Q: What does r2SCAN give for orthorhombic LiAuCm4O8 in Cmmm, No. 65?
A: The field gradient Vzz (Li) is 0.33 ×10²¹ V/m², the field gradient's asymmetry (Li) is 0.00, the quadrupole coupling size (Li) is 0.323 MHz and the highest NQR line (Li) is 0.162 MHz.

Task: estimate the r2SCAN+rVV10 result for monoclinic Sc2 Se4 Sr1 in P2/m, No. 10.
Answer: field gradient Vzz (Sr) -3.45 ×10²¹ V/m², field gradient's asymmetry (Sr) 0.60, quadrupole coupling size (Sr) 25.4 MHz and highest NQR line (Sr) 4.11 MHz

Q: What does r2SCAN give for tetragonal Al2 Co1 Fe1 in I4/mmm, No. 139?
A: The field gradient Vzz (Fe) is -4.28 ×10²¹ V/m², the field gradient's asymmetry (Fe) is 0.00, the field gradient Vzz (Co) is 2.98 ×10²¹ V/m², the field gradient's asymmetry (Co) is 0.00, the quadrupole coupling size (Co) is 30.3 MHz and the highest NQR line (Co) is 6.48 MHz.

Q: What does r2SCAN give for tetragonal B2 C5 Pr5 in P4/ncc, No. 130?
A: The field gradient Vzz (B) is -3.06 ×10²¹ V/m², the field gradient's asymmetry (B) is 0.01, the quadrupole coupling size (B) is 3.00 MHz and the highest NQR line (B) is 1.50 MHz.

Q: What does r2SCAN give for monoclinic N2 O1 Sr1 Ta1 in C2/m, No. 12?
A: The field gradient Vzz (Sr) is 7.74 ×10²¹ V/m², the field gradient's asymmetry (Sr) is 0.11, the quadrupole coupling size (Sr) is 57.1 MHz, the highest NQR line (Sr) is 9.51 MHz, the field gradient Vzz (Ta) is -16.6 ×10²¹ V/m² and the field gradient's asymmetry (Ta) is 0.57.

Q: What does r2SCAN give for hexagonal Ca2 P3 Pd6 in P-62m, No. 189?
A: The field gradient Vzz (Ca) is 1.30 ×10²¹ V/m², the field gradient's asymmetry (Ca) is 0.00, the quadrupole coupling size (Ca) is 1.29 MHz, the highest NQR line (Ca) is 0.275 MHz, the field gradient Vzz (P) is 0.63 ×10²¹ V/m² and the field gradient's asymmetry (P) is 0.26.

Task: estimate the r2SCAN+rVV10 result for mackinawite (FeS).
Answer: field gradient Vzz (Fe) 4.33 ×10²¹ V/m², field gradient's asymmetry (Fe) 0.82, field gradient Vzz (S) -1.69 ×10²¹ V/m², field gradient's asymmetry (S) 0.71, quadrupole coupling size (S) 2.83 MHz and highest NQR line (S) 1.53 MHz

Task: estimate the r2SCAN result for monoclinic Fr1 O8 P2 Ta1 in C2/m, No. 12.
Answer: field gradient Vzz (Fr) 8.86 ×10²¹ V/m², field gradient's asymmetry (Fr) 0.30, field gradient Vzz (Ta) 6.20 ×10²¹ V/m², field gradient's asymmetry (Ta) 0.67, quadrupole coupling size (Ta) 475 MHz and highest NQR line (Ta) 96.9 MHz

Task: estimate the r2SCAN result for monoclinic Au1 Fe1 La3 in C2/m, No. 12.
Answer: field gradient Vzz (Fe) 3.25 ×10²¹ V/m² and field gradient's asymmetry (Fe) 0.24

Q: What does r2SCAN give for orthorhombic Cs2 Ge1 O4 Pb1 in Pmmn, No. 59?
A: The field gradient Vzz (Ge) is -7.83 ×10²¹ V/m², the field gradient's asymmetry (Ge) is 0.40, the quadrupole coupling size (Ge) is 37.1 MHz and the highest NQR line (Ge) is 6.10 MHz.

Q: What does r2SCAN give for trigonal Li1 O6 Rb3 Se2 in P-3m1, No. 164?
A: The field gradient Vzz (Li) is 0.00 ×10²¹ V/m², the field gradient Vzz (Se) is -32.0 ×10²¹ V/m², the field gradient's asymmetry (Se) is 0.00, the field gradient Vzz (O) is 14.1 ×10²¹ V/m², the field gradient's asymmetry (O) is 0.07 and the quadrupole coupling size (O) is 8.75 MHz.

Task: estimate the r2SCAN result for orthorhombic Fe3 Ga4 Zr2 in Fmmm, No. 69.
Answer: field gradient Vzz (Zr) -2.24 ×10²¹ V/m², field gradient's asymmetry (Zr) 0.02, quadrupole coupling size (Zr) 9.51 MHz, highest NQR line (Zr) 2.85 MHz, field gradient Vzz (Ga) -6.99 ×10²¹ V/m² and field gradient's asymmetry (Ga) 0.63

Task: estimate the r2SCAN+U result for orthorhombic O5 W2 in Cmmm, No. 65.
Answer: field gradient Vzz (W) -30.2 ×10²¹ V/m² and field gradient's asymmetry (W) 0.20

Q: What does r2SCAN+U give for Ba2CaCuFe2F14 in C2/c?
A: The field gradient Vzz (Fe) is -3.02 ×10²¹ V/m² and the field gradient's asymmetry (Fe) is 0.84.

Q: What does r2SCAN give for AgIn(SO4)2 in R-3?
A: The field gradient Vzz (S) is -3.34 ×10²¹ V/m², the field gradient's asymmetry (S) is 0.00, the quadrupole coupling size (S) is 5.61 MHz and the highest NQR line (S) is 2.81 MHz.

Q: What does r2SCAN give for tetragonal Co2 Y1 Zr2 in I4/mmm, No. 139?
A: The field gradient Vzz (Y) is 5.01 ×10²¹ V/m², the field gradient's asymmetry (Y) is 0.00, the field gradient Vzz (Zr) is 6.63 ×10²¹ V/m², the field gradient's asymmetry (Zr) is 0.00, the quadrupole coupling size (Zr) is 28.2 MHz and the highest NQR line (Zr) is 8.46 MHz.

Task: estimate the r2SCAN+rVV10 result for K2Cd3SnP4 in Cm.
Answer: field gradient Vzz (Sn) -7.05 ×10²¹ V/m² and field gradient's asymmetry (Sn) 0.71

Task: estimate the r2SCAN result for orthorhombic Fe6 Ga6 Mn1 in Immm, No. 71.
Answer: field gradient Vzz (Mn) 0.90 ×10²¹ V/m², field gradient's asymmetry (Mn) 0.83, quadrupole coupling size (Mn) 7.16 MHz and highest NQR line (Mn) 1.95 MHz

Task: estimate the r2SCAN result for tetragonal Br1 Ca8 P5 in I-4, No. 82.
Answer: field gradient Vzz (Br) 0.69 ×10²¹ V/m², field gradient's asymmetry (Br) 0.00, quadrupole coupling size (Br) 5.19 MHz and highest NQR line (Br) 2.59 MHz

Q: What does r2SCAN+rVV10 give for tetragonal Hg1 I6 Pd1 Rb2 in I4/mmm, No. 139?
A: The field gradient Vzz (Rb) is -0.36 ×10²¹ V/m², the field gradient's asymmetry (Rb) is 0.00, the quadrupole coupling size (Rb) is 1.17 MHz and the highest NQR line (Rb) is 0.584 MHz.

Q: What does r2SCAN give for tetragonal Hf1 In2 Ni2 Pd2 Zr1 in P-4m2, No. 115?
A: The field gradient Vzz (Pd) is -0.25 ×10²¹ V/m², the field gradient's asymmetry (Pd) is 0.78, the quadrupole coupling size (Pd) is 3.96 MHz and the highest NQR line (Pd) is 1.09 MHz.

Task: estimate the r2SCAN result for rhombohedral B6 La1 Rh12 in R-3m, No. 166.
Answer: field gradient Vzz (La) -4.13 ×10²¹ V/m², field gradient's asymmetry (La) 0.00, quadrupole coupling size (La) 20.6 MHz, highest NQR line (La) 4.40 MHz, field gradient Vzz (B) 0.55 ×10²¹ V/m² and field gradient's asymmetry (B) 0.80

Task: estimate the r2SCAN result for orthorhombic Ga1 Ge2 Rh1 in Cmcm, No. 63.
Answer: field gradient Vzz (Ge) 4.30 ×10²¹ V/m², field gradient's asymmetry (Ge) 0.35, quadrupole coupling size (Ge) 20.4 MHz and highest NQR line (Ge) 3.36 MHz

Q: What does r2SCAN give for tetragonal Ca1 N2 in I4/mmm, No. 139?
A: The field gradient Vzz (Ca) is -5.12 ×10²¹ V/m², the field gradient's asymmetry (Ca) is 0.00, the quadrupole coupling size (Ca) is 5.05 MHz, the highest NQR line (Ca) is 1.08 MHz and the field gradient Vzz (N) is 0.03 ×10²¹ V/m².

Task: estimate the r2SCAN+rVV10 result for rhombohedral Cu1 La1 S1 Te1 in R-3m, No. 166.
Answer: field gradient Vzz (La) 5.52 ×10²¹ V/m², field gradient's asymmetry (La) 0.00, quadrupole coupling size (La) 27.5 MHz, highest NQR line (La) 5.89 MHz, field gradient Vzz (Cu) -0.21 ×10²¹ V/m² and field gradient's asymmetry (Cu) 0.00

Q: What does r2SCAN+U give for monoclinic Cr2 Fe1 O8 Tl1 in C2/m, No. 12?
A: The field gradient Vzz (Tl) is -10.7 ×10²¹ V/m², the field gradient's asymmetry (Tl) is 0.13, the field gradient Vzz (Fe) is 0.34 ×10²¹ V/m², the field gradient's asymmetry (Fe) is 0.30, the field gradient Vzz (Cr) is 0.86 ×10²¹ V/m² and the field gradient's asymmetry (Cr) is 0.88.

Task: estimate the r2SCAN result for rhombohedral F6 Pb1 Zn1 in R-3, No. 148.
Answer: field gradient Vzz (F) 15.5 ×10²¹ V/m² and field gradient's asymmetry (F) 0.24

Task: estimate the r2SCAN result for orthorhombic Cu1 La1 S3 Sr1 in Pnma, No. 62.
Answer: field gradient Vzz (Sr) -1.51 ×10²¹ V/m², field gradient's asymmetry (Sr) 0.79, quadrupole coupling size (Sr) 11.1 MHz, highest NQR line (Sr) 1.75 MHz, field gradient Vzz (La) -4.30 ×10²¹ V/m² and field gradient's asymmetry (La) 0.13

Q: What does r2SCAN give for monoclinic In12 Mg5 Sn2 in C2/m, No. 12?
A: The field gradient Vzz (Sn) is 3.21 ×10²¹ V/m² and the field gradient's asymmetry (Sn) is 0.18.

Task: estimate the r2SCAN result for monoclinic Al5 Mg1 Pt6 in C2/m, No. 12.
Answer: field gradient Vzz (Mg) -0.38 ×10²¹ V/m², field gradient's asymmetry (Mg) 0.33, quadrupole coupling size (Mg) 1.83 MHz and highest NQR line (Mg) 0.539 MHz

Q: What does r2SCAN+U give for orthorhombic Cu2 Ga1 Gd1 O7 Sr2 in Ima2, No. 46?
A: The field gradient Vzz (Sr) is -3.25 ×10²¹ V/m², the field gradient's asymmetry (Sr) is 0.65, the quadrupole coupling size (Sr) is 24.0 MHz, the highest NQR line (Sr) is 3.86 MHz, the field gradient Vzz (Gd) is -6.90 ×10²¹ V/m² and the field gradient's asymmetry (Gd) is 0.20.

Task: estimate the r2SCAN result for monoclinic Ni2 Pd1 Te2 in C2/c, No. 15.
Answer: field gradient Vzz (Ni) -1.97 ×10²¹ V/m², field gradient's asymmetry (Ni) 0.58, quadrupole coupling size (Ni) 7.71 MHz, highest NQR line (Ni) 4.07 MHz, field gradient Vzz (Pd) -6.26 ×10²¹ V/m² and field gradient's asymmetry (Pd) 0.72